Calculated properties

Q: What does PBEsol give for HfFeIr₂Co₂Ga₂ (P4̄m2)?
A: The cell volume V (Z = 1) is 106.7 Å³.

Q: What does r²SCAN+D3(BJ) give for BiVC₂ (P6₃mc)?
A: The conventional cell volume is 136.7 Å³ and the number of atoms in the cell is 8.

Q: What does r2SCAN give for NbRuSi (P6̄2m)?
A: The unit cell volume is 132.3 Å³ and the number of atoms in the cell is 9.

Q: What does r2SCAN give for Pd₂BiTe (P6̄m2)?
A: The volume of the conventional unit cell (Z = 1) is 88.76 Å³ and the volume per atom is 22.19 Å³.

Task: estimate the rVV10 result for O1-nickel dioxide (remark: doubtful: it relaxed to a cell whose proportions differ from the given one's by over 8%).
Answer: unit cell volume 29.97 Å³, number of atoms in the cell 3 and volume per atom 9.989 Å³

Q: What does PET-OMAD-S (machine-learned potential) give for ordered NbW₀.₅Mo₁.₅ (Cmm2)?
A: The cell volume V is 192.9 Å³ and the number of atoms in the cell is 12.

Q: What does r2SCAN give for Ca4Al8TeSe15 (P2)?
A: The conventional cell volume is 724.4 Å³, the number of atoms in the cell is 28 and the volume per atom is 25.87 Å³.

Task: estimate the r2SCAN result for Bi₂TiO₅ (Cmc2₁).
Answer: conventional cell volume 482.2 Å³ and number of formula units Z 4

Q: What does r2SCAN give for TaNb₅Sb₆ (Cm)?
A: The unit cell volume (24 atoms) is 510.1 Å³ and the volume per atom is 21.25 Å³.

Q: What does r²SCAN+rVV10 give for KNa3Ga4Te8 (P2)?
A: The volume of the conventional unit cell is 517.3 Å³ and the number of atoms in the cell is 16.

Q: What does r2SCAN give for AlSeF₇ (Cc)?
A: The unit cell volume (Z = 4) is 516.2 Å³.

Q: What does PET-OMAD-S (machine-learned potential) give for TaTi₃Si₈ (Pmm2)?
A: The conventional cell volume is 168.7 Å³ and the number of formula units Z is 1.